Calculated properties

crystal, symmetry, case, theory, remark, result
orthorhombic C1 Y3 Zn1, #62, -, r2SCAN meta-GGA, -, average volume per atom 23 A^3/atom
Sr2CoGe2, C2/m, -, r2SCAN meta-GGA, -, 3d-projected electron count per Co site in the occupied bands 7.8; mean energy of the filled cobalt 3d states measured from the Fermi level -2.21 eV; 4s-projected electron count per Ge site in the occupied bands 1.7; mean energy of the filled germanium 4s states measured from the Fermi level -8.23 eV; 4p-projected electron count per Ge site in the occupied bands 3.6; mean energy of the filled germanium 4p states measured from the Fermi level -2.01 eV
TiCoPtAl, F-43m, -, r2SCAN meta-GGA, -, incompressibility 189 GPa
tetragonal Ca2 P2 Pt5, #123, -, r2SCAN meta-GGA, -, DOS(EF) 0.26 per eV per atom
ZrNbIn2, P4/mmm, -, r2SCAN meta-GGA, -, interband ε2 at 0.5 eV 52; interband ε2 at 0.75 eV 51; interband ε2 at 1 eV 28; interband ε2 at 1.25 eV 21; interband ε2 at 1.5 eV 17; interband ε2 at 2 eV 16
tetragonal Nb2 Ni1 Os1 Sn2, #122, -, r²SCAN shifted to the HSE06 gap, -, refractive index at 589 nm (E ⊥ c) 4.98; refractive index at 589 nm for light polarized along c 5.68
Ge7Si25, P1, (011) surface, r2SCAN meta-GGA, may be polar, specific surface energy 1.5 J/m^2
Sr6NbO8, Fm-3m, -, r2SCAN meta-GGA, -, ΔEf -3.0 eV/atom
Y2RhPd, P4/mmm, -, r2SCAN meta-GGA, -, interband ε2 at 0.5 eV 42; interband ε2 at 0.75 eV 24; interband ε2 at 1 eV 22; interband ε2 at 1.25 eV 18; interband ε2 at 1.5 eV 13; interband ε2 at 2 eV 8.9
monoclinic Mo1 Nb1 Se6 W1, #8, -, HSE06 hybrid DFT, -, calculated energy band gap 0.0 eV
orthorhombic Al4 Ru1 Y1, #51, -, r2SCAN meta-GGA, -, average Y Bader charge 1.57 e; average Ru Bader charge -4.87 e; average Al Bader charge 0.82 e
tetragonal Ir1 Ni1, #129, -, r2SCAN meta-GGA, -, largest sphere-integrated spin magnetic moment 0.77 Bohr magnetons
orthorhombic Ba1 Cd1 S2, #62, conduction electrons, HSE06+SOC, -, (S²σ/τ)_max at room temperature 2.3 ×10¹⁰ W/(m K² s); (S²σ/τ)_max at T = 600 K 6.2 ×10¹⁰ W/(m K² s); (S²σ/τ)_max at T = 900 K 12 ×10¹⁰ W/(m K² s)
tetragonal Rh1 Si2 Ti2, #127, "(100) face, 12.2-Å-thick slab", optB86b-vdW, -, calculated energy band gap 0.0 eV
iron(110) bonded to titanium disilicide (010) (C54 structure), -, -, r²SCAN+rVV10, -, interface spacing 1.66 Å
cubic Cr1 Fe1 Si1 V1, #216, "neutral vanadium antisite on the Fe site, 32-atom supercell", r2SCAN meta-GGA, doubtful, "near-Fermi-level density of states (DOS, window half-width ≈ 0.4 eV) 0.591 states/eV per atom; spin polarisation near the Fermi level -74.27 %; total spin magnetic moment of the cell 10.95 Bohr magnetons; maximum spin magnetic moment on a single atom 1.734 Bohr magnetons"
Bi7Sb3, R3m, -, r²SCAN+rVV10, -, 5p-projected electron count per Sb site in the occupied bands 3.2; mean energy of the filled antimony 5p states measured from the Fermi level -2.85 eV
monoclinic Ca1 Mg1 Si1, #11, -, r2SCAN meta-GGA, -, "b-axis hole mass mh,b 0.17 m₀; hole eff. mass (11° from [101]) 0.82 m₀; hole eff. mass (19° from [101̄]) 1.1 m₀"
c-BN, -, Hᵢ-C(N) associate, HSE06 hybrid DFT, -, "pair binding energy (p-type limit, EF = Ev, positive if bound) 0.99 eV; pair binding energy (EF = Ev + Eg/2, positive if bound) 2.30 eV; pair binding energy (n-type limit, EF = Ec, positive if bound) -0.60 eV; pair binding energy (neutral defects, positive if bound) 5.22 eV"
RbAgZn2Cl6, C2/c, -, r²SCAN+rVV10, -, EFG tensor eigenvalue Vzz for Zn 3.89 ×10²¹ V/m²; asymmetry parameter of the electric field gradient at Zn 0.80; magnitude of the Zn quadrupole coupling constant 11.5 MHz; highest-frequency Zn NQR line 3.14 MHz
tetragonal In8 Mg2 Zn1, #123, -, r2SCAN meta-GGA, -, orbital-resolved DOS at EF for Zn 3d (eV⁻¹ per Zn atom) 0.011; orbital-resolved DOS at EF for In 5s (eV⁻¹ per In atom) 0.13; orbital-resolved DOS at EF for In 5p (eV⁻¹ per In atom) 0.33
trigonal Bi2 Pb2 Se5, #164, conduction electrons, r²SCAN+SOC, "The undoped crystal's own electrons and holes change the coefficient by 10 μV/K or more up to 10¹⁹ per cm³ at 600 K and up to 10¹⁹ at 900 K, and the second set's often at heavier doping and lower temperature too. Those values, of which some even have their sign reversed, hang on the gap, and on giving electrons and holes the same relaxation time. r2SCAN usually makes a gap too narrow. HSE06 gives these bands a gap of 0.30 eV", 600 K Seebeck coefficient when doped to 1e+19 carriers per cubic centimeter -168 μV K⁻¹; 600 K Seebeck coefficient when doped to 1e+20 carriers per cubic centimeter -84 μV K⁻¹
tetragonal Ba4 O10 Zr3, #139, -, HSE06 hybrid DFT, -, ΔEf -3.4 eV/atom
tetragonal Ag1 Au1 Li4 Sb2, #115, superlattice with 2/2 periodicity, DFT-LDA, -, ΔEf -0.5 eV/atom